Simulation summary

r2SCAN meta-GGA run on PdPtB (space group Pmn2_1) finished: C11 = 292 GPa, C12 = 172 GPa, C13 = 151 GPa, C22 = 245 GPa, C23 = 204 GPa, C33 = 247 GPa